First-principles data

Crystal; Space group; Case; Theory; Remark; Acceptor ionization energy (0/-1) [eV]; (0/-1) CTL below the CBM [eV]
Sr2PO3N; No. 62; substitutional lithium on the strontium site, on the 4c site with fractional coordinates (0.16, 0.25, 0.58); DD-RSH-CAM; further charges may be stable; 1.82; 4.87